DFT results

We ran r2SCAN on orthorhombic Co$_3$Pt (space group No. 25) and found that its magnetic moment per formula unit is 6.06 μB. We ran r2SCAN on hexagonal Mn5Si3 (space group P63/mcm) and found that its total spin moment is 14.02 μB per formula unit. When SrPtGa (space group Pnma) is calculated with r2SCAN, the total spin moment is 0.00 μB per formula unit.